Calculated properties

| formula | space group | method | result |
|---|---|---|---|
| ScV5O14 | P4/n | r2SCAN+U | unit-cell volume (40 atoms) 549.6 Å³ |
| ZrIrSn | No. 190 | r2SCAN+D4 | cell volume V (Z = 6) 343.3 Å³ |
| Mg4STe3 | No. 38 | DFT-HSE06 | volume of the unit cell 490.3 Å³; number of formula units Z 2 |
| Zn3InBi3 | No. 143 | r2SCAN+rVV10 | unit-cell volume 2057 Å³; number of atoms in the cell 77 |
| CdGaSbTe | R3m | r2SCAN+D3(BJ)-ATM | conventional cell volume (hexagonal axes) 377.0 Å³; number of formula units Z 3 |
| RbPb2MoF8 | No. 10 | r2SCAN+U | unit-cell volume 202.2 Å³; number of atoms in the cell 12 |
| MgCdBr4 | R-3m | DFT-HSE06 | volume of the conventional unit cell (hexagonal axes) 579.8 Å³; number of formula units Z 3 |
| Mg2Ni2Ta2O9 | P-3c1 | DFT-HSE06 | volume of the unit cell 320.1 Å³; number of formula units Z 2 |
| KNbTe2 | No. 157 | r2SCAN+rVV10 | conventional cell volume 350.6 Å³; number of formula units Z 3 |
| ZrRu6Si6 | No. 191 | DFT-PBEsol | unit-cell volume 185.1 Å³; number of formula units Z 1; volume per atom 14.24 Å³ |
| Ba4PbZr5O15 | Cmmm | r2SCAN+rVV10 | unit-cell volume (Z = 2) 732.7 Å³ |
| ZnAlAsSe | No. 160 | DFT-r2SCAN | unit-cell volume (hexagonal axes) 273.5 Å³; number of formula units Z 3 |
| Hf3SnO8 | No. 38 | PET-MAD-S 1.6+D3(BJ) (machine-learned potential) | volume of the conventional unit cell (24 atoms) 267.1 Å³ |
| NbCu2Zn3 | No. 123 | DFT-PBEsol | cell volume V (Z = 1) 80.15 Å³; volume per atom 13.36 Å³ |
| Zn4TeSeS2 | No. 8 | Stillinger-Weber (force field) | conventional cell volume 366.5 Å³; number of atoms in the cell 16 |
| Hf3VFe8 | No. 160 | PET-OMat-S (machine-learned potential) | unit cell volume (hexagonal axes, Z = 3) 488.2 Å³; volume per atom 13.56 Å³ |
| AgNpO2(SeO3) | No. 2 | DFT-r2SCAN | unit-cell volume (Z = 4) 475.5 Å³ |
| AgTl3As2Se2 | No. 115 | r2SCAN+D3(BJ)-ATM | conventional cell volume (8 atoms) 237.2 Å³ |
| Y8Ge3PS4 | No. 166 | DFT-r2SCAN | unit-cell volume (hexagonal axes, 48 atoms) 1116 Å³ |
| NaCl-type BaO | - | DFT-PBEsol | unit-cell volume 167.4 Å³; number of formula units Z 4 |
| Li2PdAl | F-43m | PET-OMAD-S (machine-learned potential) | cell volume (Z = 4) 219.7 Å³ |
| Ba2BiCoO6 | No. 12 | DFT-r2SCAN | unit cell volume (40 atoms) 583.6 Å³ |
| BaTi2TlO6 | No. 8 | SevenNet-l3i5 (machine-learned potential) | unit cell volume (20 atoms) 330.4 Å³ |
| Sc3YO6 | No. 156 | PET-OMat-S (machine-learned potential) | cell volume (10 atoms) 119.1 Å³ |
| NbB | No. 62 | DFT-HSE06 | volume of the unit cell 90.26 Å³; number of atoms in the cell 8 |
| In2BPSb2 | P3m1 | PBEsol+D3(BJ) | unit cell volume 149.2 Å³; number of formula units Z 1; volume per atom 24.86 Å³ |
| Ca2Pt6GeAs | No. 59 | DFT-r2SCAN | cell volume (Z = 2) 392.8 Å³ |
| VZrTa2Ge2 | No. 107 | DFT-HSE06 | unit cell volume (12 atoms) 208.7 Å³ |
| Ga4AlBSb6 | No. 156 | DFT-r2SCAN | cell volume V (12 atoms) 326.0 Å³ |
| Cu3O2 | No. 65 | r2SCAN+U | unit cell volume (10 atoms) 155.9 Å³; volume per atom 15.59 Å³ |
| Fe5CoPt6 | Immm | DFT-PBEsol | unit cell volume (24 atoms) 320.5 Å³ |
| SnC5Si2 | I-4 | PET-OMAD-S (machine-learned potential) | conventional cell volume 163.0 Å³; number of formula units Z 2 |